First-principles data

According to r²SCAN, orthorhombic CaF₂ (calculated at 300 K) has a median MFP of heat-carrying phonons of 3.9 nm, a median group speed of heat-conducting phonon modes of 3.0 km s⁻¹ and a median heat-carrier lifetime of 1.3 ps.

According to r2SCAN+rVV10, Al₂Mg₂SSe₄ (P3̄m1) (calculated at 600 K) has a median MFP of heat-carrying phonons of 10 nm, a median group speed of heat-conducting phonon modes of 2.4 km s⁻¹ and a median heat-carrier lifetime of 4.2 ps.

According to r²SCAN, LiZnPO4 (Pna21) (at 600 K) has a median MFP of heat-carrying phonons of 34 nm, a median group speed of heat-conducting phonon modes of 2.8 km s⁻¹ and a median heat-carrier lifetime of 11 ps.

At the r2SCAN+U level, F₆FeIn (R3̄) (calculated at 300 K) shows a median MFP of heat-carrying phonons of 17 nm, a median group speed of heat-conducting phonon modes of 2.9 km s⁻¹ and a median heat-carrier lifetime of 5.7 ps.

At the r2SCAN+U level, Mg₂MnO₆W (R3) (calculated at 600 K) shows a median MFP of heat-carrying phonons of 21 nm, a median group speed of heat-conducting phonon modes of 3.3 km s⁻¹ and a median heat-carrier lifetime of 4.7 ps.

According to r²SCAN, Ba2In2O5 (C2/m) (at 300 K) has a median MFP of heat-carrying phonons of 15 nm, a median group speed of heat-conducting phonon modes of 2.3 km s⁻¹ and a median heat-carrier lifetime of 6.5 ps.

According to r²SCAN, 6H-BaO₃Ru (P6₃/mmc) (calculated at 300 K) has a median MFP of heat-carrying phonons of 17 nm, a median group speed of heat-conducting phonon modes of 2.7 km s⁻¹ and a median heat-carrier lifetime of 6.1 ps.

At the r2SCAN+U level, beta-CoO₄S (calculated at 600 K) shows a median MFP of heat-carrying phonons of 5.0 nm, a median group speed of heat-conducting phonon modes of 3.1 km s⁻¹ and a median heat-carrier lifetime of 1.7 ps.

According to r2SCAN+rVV10, Cr2S2IBr (Pmm2) (at 600 K) has a median MFP of heat-carrying phonons of 13 nm, a median group speed of heat-conducting phonon modes of 2.3 km s⁻¹ and a median heat-carrier lifetime of 6.7 ps.

At the r²SCAN level, AcAl₃O₇Sr (Cmm2) (calculated at 600 K) shows a median MFP of heat-carrying phonons of 18 nm, a median group speed of heat-conducting phonon modes of 2.8 km s⁻¹ and a median heat-carrier lifetime of 6.4 ps.

According to r²SCAN, C₇Y₄ (P2₁/c) (calculated at 300 K) has a median MFP of heat-carrying phonons of 45 nm, a median group speed of heat-conducting phonon modes of 3.2 km s⁻¹ and a median heat-carrier lifetime of 14 ps.

At the r²SCAN level, chalcopyrite BeSiAs2 (I-42d) (at 600 K) shows a median MFP of heat-carrying phonons of 190 nm, a median group speed of heat-conducting phonon modes of 3.3 km s⁻¹ and a median heat-carrier lifetime of 49 ps.

According to r²SCAN, B₃Ba₂O₉ScZn (P1̄) (calculated at 300 K) has a median MFP of heat-carrying phonons of 51 nm, a median group speed of heat-conducting phonon modes of 2.7 km s⁻¹ and a median heat-carrier lifetime of 13 ps.

According to r²SCAN, Cr4GeSe8 (F-43m) (at 300 K) has a median MFP of heat-carrying phonons of 130 nm, a median group speed of heat-conducting phonon modes of 2.1 km s⁻¹ and a median heat-carrier lifetime of 50 ps.

According to r2SCAN+U, BaLaMnNbO₆ (P1) (calculated at 300 K) has a median MFP of heat-carrying phonons of 32 nm, a median group speed of heat-conducting phonon modes of 2.9 km s⁻¹ and a median heat-carrier lifetime of 9.9 ps.

According to r²SCAN, Na2Ca3Si3O10 (C2/c) (at 600 K) has a median MFP of heat-carrying phonons of 14 nm, a median group speed of heat-conducting phonon modes of 3.8 km s⁻¹ and a median heat-carrier lifetime of 3.5 ps.

At the r2SCAN+rVV10 level, In₂SeTe₂ (Cc) (calculated at 600 K) shows a median MFP of heat-carrying phonons of 23 nm, a median group speed of heat-conducting phonon modes of 1.5 km s⁻¹ and a median heat-carrier lifetime of 14 ps.

At the r²SCAN level, Al₂Ga₃La₃O₁₄Sn (P321) (calculated at 300 K) shows a median MFP of heat-carrying phonons of 1.5 nm, a median group speed of heat-conducting phonon modes of 1.8 km s⁻¹ and a median heat-carrier lifetime of 1.0 ps.

At the r²SCAN level, Cu2Ga2SeS3 (C2) (at 300 K) shows a median MFP of heat-carrying phonons of 180 nm, a median group speed of heat-conducting phonon modes of 2.8 km s⁻¹ and a median heat-carrier lifetime of 58 ps.

At the r²SCAN level, cubic perovskite RbMgF3 (Pm-3m) (at 600 K) shows a median MFP of heat-carrying phonons of 3.2 nm, a median group speed of heat-conducting phonon modes of 2.8 km s⁻¹ and a median heat-carrier lifetime of 1.5 ps.

At the r2SCAN+rVV10 level, AlNaTe₂ (I4/mcm) (calculated at 300 K) shows a median MFP of heat-carrying phonons of 4.9 nm, a median group speed of heat-conducting phonon modes of 1.8 km s⁻¹ and a median heat-carrier lifetime of 3.2 ps.

At the r²SCAN level, N₂O₃Zr₃ (Cm) (calculated at 300 K) shows a median MFP of heat-carrying phonons of 93 nm, a median group speed of heat-conducting phonon modes of 3.7 km s⁻¹ and a median heat-carrier lifetime of 21 ps.

At the r²SCAN level, Ba3CaSn2 (Ibam) (at 600 K) shows a median MFP of heat-carrying phonons of 8.7 nm, a median group speed of heat-conducting phonon modes of 1.6 km s⁻¹ and a median heat-carrier lifetime of 5.0 ps.

According to r²SCAN, Ho₂O₄SSi (Pbcm) (calculated at 300 K) has a median MFP of heat-carrying phonons of 20 nm, a median group speed of heat-conducting phonon modes of 2.4 km s⁻¹ and a median heat-carrier lifetime of 8.8 ps.

At the r2SCAN+rVV10 level, Bi₂S₄Sr₃Te₂ (R3̄m) (calculated at 300 K) shows a median MFP of heat-carrying phonons of 26 nm, a median group speed of heat-conducting phonon modes of 1.6 km s⁻¹ and a median heat-carrier lifetime of 18 ps.